compound & space group & system & functional & AIMD heat of fusion evaluated at 1480 K [kJ/mol] & DFT-MD volume difference at 1480 K (melt minus crystal, relative to the crystal) [%] & liquid density at 1480 K from ab initio molecular dynamics [g/cc] & mean atomic diffusivity D in the liquid phase (AIMD, 1480 K) [10⁻⁵ cm²/s] & liquid-phase Fermi-level density of states N(E$_F$) at 1480 K from first-principles MD [per eV and atom] & volume of the crystal at 1480 K from ab initio molecular dynamics [Å³ per atom] \\
\hline
Tm$_3$Cu$_4$Ge$_4$ & No. 71 & temperature: 1480, phases: both & DFT-r2SCAN & 352 & 8.9 & 8.05 & 1.2 & 0.42 & 18.11 \\